DFT results

crystal & symmetry & theory & result \\
\hline
tetragonal Fe$_9$PdCo$_2$ & P4/mmm, no. 123 & SevenNet-0 (machine-learned potential) & cell volume 144.8 Å³; number of atoms in the cell 12 \\
tetragonal GaZn$_2$CuTe$_4$ & I$\bar{4}$, no. 82 & DFT-r2SCAN & unit cell volume 446.9 Å³; number of formula units Z 2 \\
rhombohedral CdNH$_3$F$_2$ & R3m, no. 160 & r2SCAN+D4 & unit cell volume (hexagonal axes) 203.3 Å³; number of atoms in the cell 21 \\
tetragonal Al$_3$Sc$_5$ & P4/mmm, no. 123 & PET-OMAD-S (machine-learned potential) & unit cell volume (Z = 1) 161.8 Å³ \\
tetragonal tungsten trioxide & P4/ncc, no. 130 & r2SCAN+rVV10 & conventional cell volume 212.7 Å³; number of atoms in the cell 16 \\
monoclinic Rh$_2$Ca$_5$ & C2/m, no. 12 & DFT-r2SCAN & volume of the unit cell 804.4 Å³; number of atoms in the cell 28 \\
tetragonal ZrP$_2$S$_6$ & P4$_2$/m, no. 84 & PET-OMAD-S (machine-learned potential) & unit-cell volume 425.1 Å³; number of atoms in the cell 18 \\
monoclinic CuAgO$_2$ & C2/m, no. 12 & DFT-PBE & unit-cell volume 104.6 Å³; number of formula units Z 2 \\